Computed values

1. monoclinic MgPa2Sb2N2 (space group #12): r2SCAN shifted to the HSE06 gap long-wavelength limit of the optical refractive index n_∞ 4.58, optical dielectric constant 21.0, refractive index at 589 nm 3.78, long-wavelength birefringence 0.325, Δn at 589 nm 0.720, threshold energy for direct absorption of 1 per micrometer 0.72 eV
2. monoclinic ZnTlCsF4 (space group #11): r2SCAN shifted to the HSE06 gap long-wavelength limit of the optical refractive index n_∞ 1.66, optical dielectric constant 2.75, refractive index at 589 nm 1.69, long-wavelength birefringence 0.037, Δn at 589 nm 0.050, Abbe number V_d 31
3. triclinic Ti5Bi4Sr2O18 (space group #1): r2SCAN shifted to the HSE06 gap long-wavelength limit of the optical refractive index n_∞ 2.28, optical dielectric constant 5.21, refractive index at 589 nm 2.36, long-wavelength birefringence 0.043, Δn at 589 nm 0.050, Abbe number V_d 24
4. Rb4Pr3NpS8 (space group R-3m): r2SCAN+rVV10 shifted to the HSE06 gap long-wavelength limit of the optical refractive index n_∞ 2.19, optical dielectric constant 4.78, refractive index at 589 nm 2.40, long-wavelength birefringence 0.184, Δn at 589 nm 0.366, threshold energy for direct absorption of 1 per micrometer 1.90 eV
5. triclinic Tl2Cu3Se6O18 (space group #2): r2SCAN shifted to the HSE06 gap long-wavelength limit of the optical refractive index n_∞ 1.95, optical dielectric constant 3.78, refractive index at 589 nm 2.00, long-wavelength birefringence 0.146, Δn at 589 nm 0.177, Abbe number V_d 21
6. triclinic C6H12CoN8O8 (space group #2): r2SCAN+rVV10 shifted to the HSE06 gap long-wavelength limit of the optical refractive index n_∞ 1.68, optical dielectric constant 2.81, refractive index at 589 nm 1.71, long-wavelength birefringence 0.450, Δn at 589 nm 0.491, Abbe number V_d 28
7. monoclinic Pr2SbO5F (space group #14): r2SCAN shifted to the HSE06 gap long-wavelength limit of the optical refractive index n_∞ 1.95, optical dielectric constant 3.81, refractive index at 589 nm 1.98, long-wavelength birefringence 0.028, Δn at 589 nm 0.029, Abbe number V_d 46
8. cubic Ca4Li3CsBr12 (space group #204): r2SCAN+rVV10 shifted to the HSE06 gap long-wavelength limit of the optical refractive index n_∞ 1.77, optical dielectric constant 3.14, refractive index at 589 nm 1.80, Abbe number V_d 34, threshold energy for direct absorption of 1 per micrometer 5.91 eV, calculated blueshift of the absorption onset from the bandgap 0.12 eV
9. C10H18N2O7 (space group Pc): r2SCAN+rVV10 shifted to the HSE06 gap long-wavelength limit of the optical refractive index n_∞ 1.62, optical dielectric constant 2.61, refractive index at 589 nm 1.63, long-wavelength birefringence 0.063, Δn at 589 nm 0.067, Abbe number V_d 69
10. monoclinic terbium oxyhydroxide: r2SCAN shifted to the HSE06 gap long-wavelength limit of the optical refractive index n_∞ 1.84, optical dielectric constant 3.39, refractive index at 589 nm 1.86, long-wavelength birefringence 0.050, Δn at 589 nm 0.052, Abbe number V_d 51
11. monoclinic Hg2CaCs2Se4 (space group #12): r2SCAN+rVV10 shifted to the HSE06 gap long-wavelength limit of the optical refractive index n_∞ 2.41, optical dielectric constant 5.83, refractive index at 589 nm 2.76, long-wavelength birefringence 0.160, Δn at 589 nm 0.294, threshold energy for direct absorption of 1 per micrometer 1.98 eV
12. monoclinic RbYbS2O8 (space group #13): r2SCAN shifted to the HSE06 gap long-wavelength limit of the optical refractive index n_∞ 1.58, optical dielectric constant 2.50, refractive index at 589 nm 1.59, long-wavelength birefringence 0.055, Δn at 589 nm 0.060, Abbe number V_d 64
13. trigonal CoBiSeO6 (space group #163): r2SCAN+U shifted to the HSE06 gap long-wavelength limit of the optical refractive index n_∞ 2.31, optical dielectric constant 5.32, refractive index at 589 nm 2.41, long-wavelength birefringence 0.034, Δn at 589 nm 0.043, Abbe number V_d 16
14. C13H16N2S (space group P-1): r2SCAN+rVV10 shifted to the HSE06 gap long-wavelength limit of the optical refractive index n_∞ 1.75, optical dielectric constant 3.08, refractive index at 589 nm 1.80, long-wavelength birefringence 0.196, Δn at 589 nm 0.221, Abbe number V_d 25
15. MnSc2VO6 (space group P1): r2SCAN+U shifted to the HSE06 gap long-wavelength limit of the optical refractive index n_∞ 2.22, optical dielectric constant 4.93, refractive index at 589 nm 2.38, long-wavelength birefringence 0.198, Δn at 589 nm 0.321, threshold energy for direct absorption of 1 per micrometer 2.56 eV
16. monoclinic TiLaRbSe4 (space group #11): r2SCAN+rVV10 shifted to the HSE06 gap long-wavelength limit of the optical refractive index n_∞ 2.42, optical dielectric constant 5.83, refractive index at 589 nm 2.65, long-wavelength birefringence 0.147, Δn at 589 nm 0.210, threshold energy for direct absorption of 1 per micrometer 2.73 eV
17. cubic thulium titanate (space group #227): r2SCAN shifted to the HSE06 gap (remark: 4f levels left out) long-wavelength limit of the optical refractive index n_∞ 2.18, optical dielectric constant 4.76, refractive index at 589 nm 2.25, Abbe number V_d 25, threshold energy for direct absorption of 1 per micrometer 4.48 eV, calculated blueshift of the absorption onset from the bandgap 0.07 eV
18. brannerite cadmium metavanadate: r2SCAN shifted to the HSE06 gap long-wavelength limit of the optical refractive index n_∞ 2.31, optical dielectric constant 5.33, refractive index at 589 nm 2.42, long-wavelength birefringence 0.233, Δn at 589 nm 0.271, Abbe number V_d 16
19. monoclinic VP4O12 (space group #15): r2SCAN+U shifted to the HSE06 gap long-wavelength limit of the optical refractive index n_∞ 1.77, optical dielectric constant 3.15, refractive index at 589 nm 1.84, long-wavelength birefringence 0.195, Δn at 589 nm 0.276, Abbe number V_d 12
20. triclinic CdNaSe (space group #2): r2SCAN+rVV10 shifted to the HSE06 gap long-wavelength limit of the optical refractive index n_∞ 2.59, optical dielectric constant 6.70, refractive index at 589 nm 3.02, long-wavelength birefringence 0.224, Δn at 589 nm 0.575, threshold energy for direct absorption of 1 per micrometer 2.01 eV
21. monoclinic AgVS2O8 (space group #12): r2SCAN+U shifted to the HSE06 gap long-wavelength limit of the optical refractive index n_∞ 1.74, optical dielectric constant 3.01, refractive index at 589 nm 1.77, long-wavelength birefringence 0.057, Δn at 589 nm 0.070, Abbe number V_d 31
22. orthorhombic ScTlP2S6 (space group #43): r2SCAN+rVV10 shifted to the HSE06 gap long-wavelength limit of the optical refractive index n_∞ 2.26, optical dielectric constant 5.12, refractive index at 589 nm 2.39, long-wavelength birefringence 0.146, Δn at 589 nm 0.178, Abbe number V_d 13
23. monoclinic C8H16N4S2 (space group #15): r2SCAN+rVV10 shifted to the HSE06 gap long-wavelength limit of the optical refractive index n_∞ 1.76, optical dielectric constant 3.11, refractive index at 589 nm 1.82, long-wavelength birefringence 0.254, Δn at 589 nm 0.318, threshold energy for direct absorption of 1 per micrometer 2.70 eV
24. Li2ReO3 (space group R-3c): r2SCAN shifted to the HSE06 gap long-wavelength limit of the optical refractive index n_∞ 2.53, optical dielectric constant 6.38, refractive index at 589 nm 2.83, long-wavelength birefringence 0.252, Δn at 589 nm 0.340, threshold energy for direct absorption of 1 per micrometer 2.80 eV